formula & space group & system & theory & remark & formation energy with Fermi level in mid gap [eV] \\
\hline
M-type YTaO₄ & - & F at the O position (FO), Wyckoff site 8f, x = 0.16, y = 0.29, z = 0.66, optimal growth conditions for forming this defect & r2SCAN with HSE06 band edges & - & -0.64 \\
Mg₂TeSe & Cm & vacancy on the Se sublattice (VSe), at (0.93, 0, 0.29) on Wyckoff site 2a, growth optimized to form this defect & r2SCAN+rVV10 with HSE06 band edges & further charges may be stable & 1.61 \\
Cd₂TeSe & P-4m2 & Te on the Se site (TeSe), defect formation energy minimized over growth conditions & r2SCAN+rVV10 with HSE06 band edges & - & -0.01 \\
BaAl₂(P₂O₇)₂ & P-1 & vacancy on the Ba sublattice (VBa), defect formation energy minimized over growth conditions & r2SCAN with HSE06 band edges & - & -1.10 \\
In₇GaP₈ & F-43m & P self-interstitial (Pᵢ), defect formation energy minimized over growth conditions & r2SCAN+rVV10 with HSE06 band edges & - & 2.36 \\
CaMgSe₂ & R-3m & Mg on the Ca site (MgCa), defect formation energy minimized over growth conditions & r2SCAN with HSE06 band edges & - & 0.08 \\
alpha-Ga₄GeO₈ & - & Si at the Ga position (SiGa), 4i, frac. coords. 0.46 0 0.28, growth conditions minimizing the defect's E_form & r2SCAN with HSE06 band edges & - & -0.71 \\
stannite Cu₂ZnSnS₄ & - & Al at the Zn position (AlZn), defect formation energy minimized over growth conditions & r2SCAN with HSE06 band edges & - & 0.42 \\
wurtzite BeSe & P6₃mc & Se self-interstitial (Seᵢ), defect formation energy minimized over growth conditions & r2SCAN with HSE06 band edges & further charges may be stable & 4.05 \\
calcio-olivine (Ca₂SiO₄) & - & Li at the Ca position (LiCa), at (0, 0, 0) on Wyckoff site 4a, growth optimized to form this defect & r2SCAN with HSE06 band edges & further charges may be stable & 0.18 \\
Li8N2Te & I41md & interstitial H, in the growth that favours it most & r2SCAN with HSE06 band edges & further charges may be stable & 0.56 \\
zinc-blende CdS & F-43m & Cd self-interstitial (Cdᵢ), defect formation energy minimized over growth conditions & r2SCAN with HSE06 band edges & further charges may be stable & 0.60 \\
CdSiAsP & I2₁2₁2₁ & vacancy on the As sublattice (VAs), defect formation energy minimized over growth conditions & r2SCAN with HSE06 band edges & further charges may be stable & 2.19 \\
Ag₂ZnSnS₄ & I-42m & Al at the Zn position (AlZn), defect formation energy minimized over growth conditions & r2SCAN with HSE06 band edges & - & 0.28 \\
Li₃SmSb₂ & P-3m1 & Sm on the Li site (SmLi), at (0, 0, 0) on Wyckoff site 1a, growth optimized to form this defect & r2SCAN with HSE06 band edges & further charges may be stable & 0.59 \\
zircon-type HoAsO₄ & - & Ce at the Ho position (CeHo), defect formation energy minimized over growth conditions & r2SCAN with HSE06 band edges & - & 0.13 \\
CaMg2Bi2 & P-3m1 & interstitial Mg, in the growth that favours it most & r2SCAN+rVV10 with HSE06 band edges & further charges may be stable & 1.28 \\
SrIn₂Se₄ & Fddd & In self-interstitial (Inᵢ), defect formation energy minimized over growth conditions & r2SCAN+rVV10 with HSE06 band edges & further charges may be stable & 0.44 \\
BaSbO₂Cl & Cmcm & Fe at the Sb position (FeSb), defect formation energy minimized over growth conditions & r2SCAN with HSE06 band edges & - & 0.74 \\
Sr5SeS4 & C2/m & interstitial Sr, in the growth that favours it most & r2SCAN+rVV10 with HSE06 band edges & further charges may be stable & 1.99 \\
Ti₂RhIrAs₂ & Pm & Sn at the As position (SnAs), 1b lattice site, (x, y, z) = (0.62, 0.5, 0.38), growth limit where this defect forms most easily & r2SCAN with HSE06 band edges & - & -0.14 \\
ScTiSbO₆ & P-31c & vacancy on the Ti sublattice (VTi), defect formation energy minimized over growth conditions & r2SCAN with HSE06 band edges & - & 5.29 \\
antifluorite Li₂O & - & Na at the Li position (NaLi), defect formation energy minimized over growth conditions & r2SCAN with HSE06 band edges & - & 0.86 \\
Ge4SeS3 & P-1 & F on S's site, site 2i at 0.3 0.81 0.85, in the growth that favours it most & r2SCAN+rVV10 with HSE06 band edges & - & 1.31 \\
rhombohedral Bi₂Se₃ & - & vacancy on the Se sublattice (VSe), 6c site (0, 0, 0.21), most favorable growth conditions for this defect & r2SCAN+rVV10 with HSE06 band edges & further charges may be stable & 0.80 \\
RbH₂I₃O₉ & P1 & Cl at the O position (ClO), Wyckoff 1a, (x, y, z) = (0.0, 0.58, 0.06), μi fixed by the compound's decomposition products & r2SCAN with HSE06 band edges & - & 2.55 \\
Au(SeO3)Cl & P-1 & Cl on O's site, site 2i at 0.34 0.65 0.05, in equilibrium with the phases into which the crystal would decompose & r2SCAN+rVV10 with HSE06 band edges & further charges may be stable & 0.85 \\
2H-WSe2 & P63/mmc & Se vacancy, in the growth that favours it most & r2SCAN+rVV10 with HSE06 band edges & - & 2.16 \\
ZnIn₂Te₃Se & P1 & Mg at the In position (MgIn), at (0.48, 0.52, 1.0) on Wyckoff site 1a, growth optimized to form this defect & r2SCAN+rVV10 with HSE06 band edges & - & 0.66 \\
SnS₂ & R-3m & Nb at the Sn position (NbSn), 6c site (0, 0, 0.44), most favorable growth conditions for this defect & r2SCAN+rVV10 with HSE06 band edges & - & 0.92 \\
BiAsO₄ & P2₁/c & H interstitial (Hᵢ), defect formation energy minimized over growth conditions & r2SCAN with HSE06 band edges & - & 0.32 \\
SrMg₂As₂ & P-3m1 & vacancy on the Sr sublattice (VSr), defect formation energy minimized over growth conditions & r2SCAN+rVV10 with HSE06 band edges & - & 1.24 \\